Computed values

r²SCAN predicts that Ba4La2Cu6O13 [Fmmm] has a stiffness coefficient c$_{44}$ of 36.8 GPa, a stiffness coefficient c$_{55}$ of 33.5 GPa and a stiffness coefficient c$_{66}$ of 75.8 GPa.
r²SCAN predicts that MoTa$_{12}$O$_{33}$ [C2] has a stiffness coefficient c$_{44}$ of 56.1 GPa, a stiffness coefficient c$_{55}$ of 98.2 GPa, a stiffness coefficient c$_{66}$ of 52.2 GPa, a stiffness coefficient c$_{15}$ of -54.4 GPa, a stiffness coefficient c$_{25}$ of -3.5 GPa and a stiffness coefficient c$_{35}$ of 60.3 GPa.
r²SCAN+rVV10 gives PtY$_{6}$I$_{10}$ [P-1] a stiffness coefficient c$_{45}$ of 1.1 GPa, a stiffness coefficient c$_{46}$ of -1.3 GPa and a stiffness coefficient c$_{56}$ of -0.3 GPa.
r²SCAN+rVV10 gives C$_{8}$H$_{5}$CuN$_{2}$O$_{2}$ [P2$_{1}$/c] a stiffness coefficient c$_{44}$ of 10.7 GPa, a stiffness coefficient c$_{55}$ of 3.5 GPa, a stiffness coefficient c$_{66}$ of 13.6 GPa, a stiffness coefficient c$_{15}$ of -0.2 GPa, a stiffness coefficient c$_{25}$ of 1.1 GPa and a stiffness coefficient c$_{35}$ of 3.9 GPa.
r²SCAN gives ZnZr$_{2}$ [I4/mmm] a stiffness coefficient c$_{11}$ of 152 GPa, a stiffness coefficient c$_{12}$ of 70.5 GPa, a stiffness coefficient c$_{13}$ of 90.7 GPa, a stiffness coefficient c$_{33}$ of 125 GPa, a stiffness coefficient c$_{44}$ of 79.9 GPa and a stiffness coefficient c$_{66}$ of 35.2 GPa.
r²SCAN+rVV10 predicts that AuK$_{2}$As [Cmcm] has a stiffness coefficient c$_{11}$ of 53.0 GPa, a stiffness coefficient c$_{12}$ of 14.3 GPa, a stiffness coefficient c$_{13}$ of 6.7 GPa, a stiffness coefficient c$_{22}$ of 55.5 GPa, a stiffness coefficient c$_{23}$ of 26.0 GPa and a stiffness coefficient c$_{33}$ of 37.4 GPa.
r²SCAN gives Pd$_{5}$Ge [C2/m] a stiffness coefficient c$_{46}$ of 10.9 GPa.
r²SCAN gives V5Al [Cmmm] a stiffness coefficient c$_{11}$ of 254 GPa, a stiffness coefficient c$_{12}$ of 72.6 GPa, a stiffness coefficient c$_{13}$ of 119 GPa, a stiffness coefficient c$_{22}$ of 235 GPa, a stiffness coefficient c$_{23}$ of 102 GPa and a stiffness coefficient c$_{33}$ of 231 GPa.
r²SCAN+rVV10 gives Ge$_{2}$AsS$_{2}$ [C2/m] (remark: elastically unstable) a stiffness coefficient c$_{11}$ of 27.1 GPa, a stiffness coefficient c$_{12}$ of 15.1 GPa, a stiffness coefficient c$_{13}$ of 11.0 GPa, a stiffness coefficient c$_{22}$ of 118 GPa, a stiffness coefficient c$_{23}$ of 26.4 GPa and a stiffness coefficient c$_{33}$ of 35.3 GPa.
r²SCAN predicts that ordered CaIn$_{0.5}$Al$_{0.5}$ [Amm2] has a stiffness coefficient c$_{44}$ of 16.6 GPa, a stiffness coefficient c$_{55}$ of 40.0 GPa and a stiffness coefficient c$_{66}$ of 40.1 GPa.
r²SCAN gives Sr2Ni2Ge2N [C2/m] a stiffness coefficient c$_{11}$ of 81.5 GPa, a stiffness coefficient c$_{12}$ of 49.1 GPa, a stiffness coefficient c$_{13}$ of 37.4 GPa, a stiffness coefficient c$_{22}$ of 133 GPa, a stiffness coefficient c$_{23}$ of 58.9 GPa and a stiffness coefficient c$_{33}$ of 92.1 GPa.
r²SCAN+rVV10 predicts that Sr2La4As3O2 [I4/mmm] has a stiffness coefficient c$_{11}$ of 122 GPa, a stiffness coefficient c$_{12}$ of 54.8 GPa, a stiffness coefficient c$_{13}$ of 35.5 GPa, a stiffness coefficient c$_{33}$ of 126 GPa, a stiffness coefficient c$_{44}$ of 31.9 GPa and a stiffness coefficient c$_{66}$ of 38.2 GPa.